DFT results

Formula & Symmetry & Case & Method & Remark & Result \\
\hline
orthorhombic GaMnCsF$_{6}$ & Imma, orthorhombic & - & r2SCAN+U & - & b-axis hole effective mass 26 m0 \\
tetragonal LiHf & P4/nmm, tetragonal & - & GGA-PBEsol & - & D(E) averaged from about 0.2 eV below to about 0.2 eV above E$_{F}$ 0.602 states/eV per atom; polarization-averaged intraband plasma energy 3.623 eV; ħω_p,ab 3.758 eV; bare c-axis plasma frequency ω$_{p}$,c 3.334 eV; directionally averaged resistivity–mean free path product 17.37 10⁻¹⁶ Ω m²; basal-plane ρλ 16.83 10⁻¹⁶ Ω m² \\
tetragonal InZr$_{2}$Hf & P4/mmm, tetragonal & - & r2SCAN meta-GGA & - & R(450 nm) 48 %; R(550 nm) 52 %; R(633 nm) 55 %; R(650 nm) 55 % \\
TiCoGe & P-62m & +3.6% biaxial strain in the (0001) plane & GGA-PBEsol & - & minimum optical phonon frequency ω$_{min}$ at the Γ point (imaginary modes negative) -44.64 cm-1 \\
monolayer BiOBr stacked on monolayer GeBi$_{2}$Te$_{4}$ & - & - & r2SCAN+rVV10 & - & interlayer binding energy 12.2 meV Å⁻²; d$_{int}$ 3.60 Å; interlayer dipole step -0.0427 eV \\
TaFeRuPt & Pmmm & - & r2SCAN meta-GGA & - & bulk resistivity times mean free path along the axis where the product is largest 13.7 ×10⁻¹⁶ Ω m²; current spin polarisation P -46 % \\
rhombohedral CsIrP$_{2}$O$_{8}$ & R$\bar{3}$, rhombohedral & - & r2SCAN meta-GGA & - & net magnetic moment μ 0.17 μB per atom \\
Pt7Ge2Sb & I4/mmm & - & r2SCAN meta-GGA & - & hyperbolic window width 0.00 eV; average interband ε₂ between 800 and 2500 nm 46 \\
monoclinic CuPdSr$_{3}$ & P2$_{1}$/m, monoclinic & - & GGA-PBEsol & - & D(E) averaged from about 0.2 eV below to about 0.2 eV above E$_{F}$ 0.572 states/eV per atom; VRH shear modulus G 13.06 GPa; Hill-averaged Young's modulus 33.27 GPa; ν (Hill average) 0.274; aggregate compressional wave velocity V$_{P}$ 3.044 km/s; v$_{t}$ (polycrystal) 1.698 km/s \\
tetragonal NpK$_{2}$F$_{8}$ & I4/mmm, tetragonal & - & r2SCAN+U & - & ΔE$_{f}$ -3.13 eV atom⁻¹ \\
rhombohedral lanthanum aluminate & R$\bar{3}$c, rhombohedral & Hf–vacancy complex (Hf$_{\mathrm{Al}}$–Va$_{\mathrm{Al}}$) & HSE06 hybrid DFT & a level of Hf_Al–v_Al may be missing & pair binding energy (Hf$_{\mathrm{Al}}^{+}$ + Va$_{\mathrm{Al}}^{3-}$ ⇌ (Hf$_{\mathrm{Al}}$-Va$_{\mathrm{Al}}$)$^{2-}$, > 0 is attractive) 0.16 eV \\
Ni2IrTe4 & C2/m & - & r2SCAN meta-GGA & - & Fermi-level DOS projected onto Ni 3d orbitals (per eV per Ni atom) 0.67; Fermi-level DOS projected onto Ir 5d orbitals (per eV per Ir atom) 0.38; Fermi-level DOS projected onto Te 5s orbitals (per eV per Te atom) 0.038; Fermi-level DOS projected onto Te 5p orbitals (per eV per Te atom) 0.40 \\
monoclinic TiTaSi$_{4}$ & C2/m, monoclinic & - & HSE06 hybrid DFT & - & calculated electronic band gap 0.00 eV \\
SrNi3Sn2 & P63/mmc & - & r2SCAN meta-GGA & - & interband ε$_{2}$ at 3 eV 7.5; interband ε$_{2}$ at 5 eV 7.4 \\
rhombohedral Au$_{3}$SbS$_{3}$ & R3c, rhombohedral & P incorporated on the S sublattice, in the growth that favours it most & r2SCAN with HSE06 band edges & - & defect formation energy at the valence band maximum (q = +1) 0.60 eV; defect formation energy at the valence band maximum (q = 0) 1.04 eV; defect formation energy at the valence band maximum (q = -1) 2.06 eV; defect formation energy at the valence band maximum (q = -3) 6.68 eV \\
triclinic FeAg$_{3}$F$_{8}$ & P1, triclinic & - & r2SCAN+U & - & 44 component of the elastic stiffness tensor in Voigt notation 9.9 GPa; 55 component of the elastic stiffness tensor in Voigt notation 8.5 GPa; 66 component of the elastic stiffness tensor in Voigt notation 6.5 GPa; 14 component of the elastic stiffness tensor in Voigt notation 0.4 GPa; 15 component of the elastic stiffness tensor in Voigt notation 2.3 GPa; 16 component of the elastic stiffness tensor in Voigt notation -1.0 GPa \\
monoclinic CaSnP$_{2}$O$_{8}$ & C2/m, monoclinic & hole transport & r2SCAN + SOC & - & Seebeck coefficient (1e+18 cm⁻³ doping, 900 K) 780 μV K⁻¹; Seebeck coefficient (1e+19 cm⁻³ doping, 900 K) 581 μV K⁻¹; Seebeck coefficient (1e+20 cm⁻³ doping, 900 K) 383 μV K⁻¹; Seebeck coefficient (1e+21 cm⁻³ doping, 900 K) 184 μV K⁻¹ \\
Mg4Rh3 & I4/mmm & - & r2SCAN meta-GGA & - & electron occupation of the 4d subshell per rhodium atom 8.9; band center ε_4d − E$_{F}$ of occupied Rh states -1.78 eV \\
rhombohedral GeP$_{2}$Se$_{6}$ & R3, rhombohedral & at 300 K & r2SCAN+rVV10 & - & median v$_{g}$ (heat carriers, lowest-κ direction) 1.3 km/s; median lifetime of phonons carrying heat along the worst-conducting direction 27 ps \\
trigonal Al$_{5}$BN$_{3}$As$_{3}$ & P3m1, trigonal & - & vdW-DF3-opt1 & - & D(E) averaged from about 0.4 eV below to about 0.4 eV above E$_{F}$ 0.106 states/eV per atom \\
InP/AlAs$_{0.5625}$Sb$_{0.4375}$ heterojunction grown on InP(110) & - & - & HSE06 + SOC & - & conduction band offset (second layer relative to the first layer) 0.568 eV; valence band offset (first layer relative to the second layer) -0.388 eV; calculated E$_{g}$(first layer) 1.384 eV; calculated E$_{g}$(second layer) 1.565 eV \\
monoclinic Au$_{8}$Pd$_{2}$Y & C2/m, monoclinic & - & r2SCAN meta-GGA & - & Fermi-level DOS projected onto Y 4d orbitals (per eV per Y atom) 0.63; Fermi-level DOS projected onto Pd 4d orbitals (per eV per Pd atom) 0.46; Fermi-level DOS projected onto Au 5d orbitals (per eV per Au atom) 0.091 \\
K2WBr2Cl4 & I4/m & - & r2SCAN+U+rVV10 & - & pressure coefficient of the band gap dE_g/dP -50.7 meV/GPa; calculated ∂E$_{g}$/∂(ln V) 0.91 eV; calculated change in the smallest direct energy gap per unit volumetric strain 0.91 eV; logarithmic volume derivative of the magnetic moment 0.06; modulus of hydrostatic compression 18.0 GPa \\
orthorhombic Sn$_{4}$CaTe$_{5}$ & Immm, orthorhombic & - & r2SCAN+rVV10 shifted to the HSE06 gap & - & index of refraction for a-polarized light (589 nm) 3.76; index of refraction along b at a wavelength of 589 nm 3.08; refractive index for 589 nm light polarised parallel to the c-axis 4.13 \\
orthorhombic GaY$_{4}$Si$_{3}$ & Pmm2, orthorhombic & - & r2SCAN meta-GGA & - & magnetization 0.006 T; spin polarization ratio at the Fermi level 4 % \\
rhombohedral Pd$_{8}$LaSr$_{3}$ & R3m, rhombohedral & - & r2SCAN meta-GGA & - & interband ε$_{2}$ at 3 eV 14; interband ε$_{2}$ at 5 eV 6.6 \\
Na2CuGaF6 & C2/m & on the lattice of Ag2CuGaF6 & Hartree-Fock & - & calculated minimum vertical band gap 13.52 eV \\
triclinic C$_{10}$H$_{13}$NO$_{4}$ & P$\bar{1}$, triclinic & - & r2SCAN+rVV10 & - & electron DOS mass m$_{de}$ 8.1 m0; N$_{C}$ (300 K) 5.7e+20 per cm³; energy difference between the first and second conduction bands 0.00 eV; effective mass of a hole (m*$_{h}$) 23 m0; valence-band density-of-states effective mass 10 m0; effective density of states in the valence band at 300 K 8.3e+20 per cm³ \\
orthorhombic PuRb$_{2}$Cl$_{5}$ & Pnma, orthorhombic & - & r2SCAN+rVV10 & - & energy above the ground-state hull 0.0 meV/atom; crystal binding energy relative to isolated atoms 3.96 eV atom⁻¹; density ρ 4.25 g/cm3; formation energy with SOC -2.453 eV atom⁻¹ \\
hexagonal Ba$_{10}$Ge$_{7}$O$_{3}$ & P$\bar{6}$m2, hexagonal & - & r2SCAN meta-GGA & - & number of electrons outside the atoms per formula unit 0.21 \\
trigonal PtZrS$_{2}$Te$_{2}$ & P3m1, trigonal & - & HSE06 hybrid DFT & doubtful: it includes the strain energy of another functional's geometry & ΔE$_{f}$ -1.05 eV atom⁻¹ \\
monoclinic Ca$_{3}$Na$_{2}$Si$_{3}$O$_{10}$ & C2/c, monoclinic & - & HSE06 hybrid DFT & - & calculated lowest direct bandgap 6.31 eV; calculated band gap including spin-orbit coupling 6.23 eV \\